| formula | symmetry | measured | method | ν of the strongest IR band [cm^-1] | intensity of the strongest infrared line [km/mol] | total infrared intensity [km/mol] | highest polar longitudinal optical phonon frequency [cm^-1] |
|---|---|---|---|---|---|---|---|
| Sr2Mn2O4Se | Pnma | - | r2SCAN and HSE06 | 468 | 2122 | 5540 | 672 |
| In3ZrF7 | P1 | - | r2SCAN+rVV10 and r2SCAN | 462 | 741 | 4834 | 566 |
| ZnAlVO4 | Imma | - | r2SCAN+U and HSE06 | 484 | 1017 | 5074 | 769 |
| indium aluminum iridium oxide (InAlIrO6) | P-31c | - | r2SCAN and HSE06 | 534 | 4604 | 9416 | 746 |
| Zn2SnSiN4 | I-4 | - | r²SCAN | 608 | 2015 | 7636 | 882 |
| orthorhombic calcium difluoride | - | CaF2 (fluorite, Fm-3m): zone-centre LO phonon 468 cm⁻¹ (200 K) | r²SCAN | 205 | 205 | 850 | 511 |
| MnBr2 | P-3m1 | - | r2SCAN+U+rVV10 and HSE06 | 143 | 325 | 379 | 238 |
| magnesium indium bromide (MgInBr3) | Pnma | - | r2SCAN+rVV10 and r2SCAN | 198 | 275 | 1013 | 297 |
| magnesium tantalum oxide (Mg3Ta6O11) | P-3m1 | - | r²SCAN | 610 | 4085 | 16628 | 726 |
| palladium(IV) fluoride | Fdd2 | - | r²SCAN | 542 | 308 | 900 | 687 |
| defect chalcopyrite HgAl2S4 | - | - | r²SCAN | 417 | 1038 | 3113 | 494 |
| strontium oxyorthosilicate | I4/mcm | - | r²SCAN | 910 | 1434 | 5537 | 1005 |